Formula; Space group; Theory; K_0 [GPa]
Zn2SiO4 (zinc orthosilicate); I-42d; r2SCAN meta-GGA; 150
Pd2RhMn2; Cmmm; r2SCAN meta-GGA; 155
DyNdCs2Se2S2; Pm; r2SCAN+rVV10; 43
Ga3Ca3SbSi2O14; P321; r2SCAN meta-GGA; 116
Cu2MgSnTe4; P-42m; r2SCAN+rVV10; 50
La2ZnGeO2; P63/mmc; r2SCAN meta-GGA; 91
Gd3SbO3; C2/m; r2SCAN meta-GGA; 101
Al2PtZr6; P-62m; PET-OMAD-S (machine-learned potential); 102